According to r2SCAN, LiSr<sub>2</sub>AlSi<sub>2</sub> [Ibam, orthorhombic] has an E<sub>f</sub> of -0.49 eV per atom.